Simulation summary

With r2SCAN+rVV10, we obtain for a-Sb52Te14Se21S13 (at.%) (remark: a learned potential made the glass) a high-frequency dielectric constant of 15.0 and a zero-frequency dielectric constant of 32.4.
Calculations on RbCe2CuS4 (space group #63) with r2SCAN+rVV10 yield a net spin moment of 0.00 μB per atom.